Simulation summary

## AgCoIrNi [No. 25], uniaxial [010] strain of +0.5%
PBEsol+DMFT results
electronic heat capacity coefficient γ: 63.04 mJ/(mol K²)

## Cu4MgSn3Sr2 [No. 115]
r2SCAN results
energy above hull: 56 meV/atom
cohesive energy: 3.40 eV/atom
states at Fermi level: 0.42 per eV per atom
unenhanced Sommerfeld coefficient: 9.8 mJ/(mol K²)
density: 6.16 g/cm³
formation energy with spin-orbit coupling: -0.332 eV/atom